NbVO5 (No. 8), shear strain of +4.5% between the [010] and [100] directions by PBE (remark: doubtful) → hole mass (harmonic mean over directions) 2.188 m_e
ordered Hf0.5Zr0.5SiO4 (No. 21) by PBEsol (remark: doubtful) → hole mass (harmonic mean over directions) 5.355 m_e